Simulation summary

ordered Ba0.5Ca0.5Te2 (space group P4/nbm), N_Te
functional: r2SCAN+rVV10 with HSE06 band edges
(0/1−) defect level above the top of the valence band: 0.03 eV
(0/1−) defect level below the bottom of the conduction band: 0.82 eV

SrSn2Cl6·5H2O (space group C2/c, No. 15), Er substitutional on Sn
functional: r2SCAN+rVV10 with HSE06 band edges
remark: 4f levels left out
(1+/1−) defect level above the top of the valence band: 3.25 eV
(1+/1−) defect level below the bottom of the conduction band: 1.58 eV

ordered Mg0.5Zn0.5S (space group Pmc2_1), Zn_S, site 2a at 0 0.17 0.39
functional: r2SCAN with HSE06 band edges
remark: further charges may be stable
(2+/1+) defect level above the top of the valence band: 2.01 eV
(2+/1+) defect level below the bottom of the conduction band: 1.88 eV
(1+/0) defect level above the top of the valence band: 2.56 eV
(1+/0) defect level below the bottom of the conduction band: 1.32 eV
(0/1−) defect level above the top of the valence band: 3.36 eV
(0/1−) defect level below the bottom of the conduction band: 0.53 eV

ordered Mg0.5Cd0.5Te (space group I-42d), vanadium replacing Mg
functional: r2SCAN+rVV10 with HSE06 band edges
(1+/0) defect level above the top of the valence band: 1.13 eV
(1+/0) defect level below the bottom of the conduction band: 1.32 eV

Mg2Ge3O8 (space group C2/m), interstitial Ge
functional: r2SCAN with HSE06 band edges
(4+/2+) defect level above the top of the valence band: 2.83 eV
(4+/2+) defect level below the bottom of the conduction band: 2.48 eV
(2+/1+) defect level above the top of the valence band: 4.34 eV
(2+/1+) defect level below the bottom of the conduction band: 0.98 eV
(1−/2−) defect level above the top of the valence band: 4.56 eV
(1−/2−) defect level below the bottom of the conduction band: 0.75 eV

LiTiF5 (space group C2/c), interstitial F
functional: HSE06
remark: further charges may be stable
(1+/1−) defect level above the top of the valence band: 2.01 eV
(1+/1−) defect level below the bottom of the conduction band: 4.36 eV

Y2(CO3)3 (yttrium carbonate) (space group I2_13), F_O, site 12b at 0.48 0 0.25
functional: r2SCAN with HSE06 band edges
remark: further charges may be stable
(1+/1−) defect level above the top of the valence band: 4.26 eV
(1+/1−) defect level below the bottom of the conduction band: 3.47 eV

C-type scandium oxide, (F_O–V_Sc) defect complex
functional: r²SCAN
remark: the host may rearrange around F_O–v_Sc(+1)
(1+/2−) defect level above the top of the valence band: 0.79 eV

M-YTaO4 (space group C2/c), Y vacancy
functional: r2SCAN with HSE06 band edges
(2−/3−) defect level above the top of the valence band: 1.38 eV
(2−/3−) defect level below the bottom of the conduction band: 4.33 eV

M'-type lutetium tantalate, Ta_Lu
functional: HSE06
(2+/1+) defect level above the top of the valence band: 4.03 eV
(2+/1+) defect level below the bottom of the conduction band: 1.72 eV
(1+/0) defect level above the top of the valence band: 4.94 eV
(1+/0) defect level below the bottom of the conduction band: 0.81 eV
(0/1−) defect level above the top of the valence band: 4.98 eV
(0/1−) defect level below the bottom of the conduction band: 0.77 eV

KTbS2 (space group R-3m), interstitial Tb
functional: HSE06
remark: 4f levels left out
(1+/0) defect level above the top of the valence band: 3.00 eV
(1+/0) defect level below the bottom of the conduction band: 0.20 eV

2H-molybdenum disulfide, C_i
functional: HSE06
(0/1−) defect level above the top of the valence band: 0.81 eV
(0/1−) defect level below the bottom of the conduction band: 0.64 eV
(1−/2−) defect level above the top of the valence band: 1.23 eV
(1−/2−) defect level below the bottom of the conduction band: 0.22 eV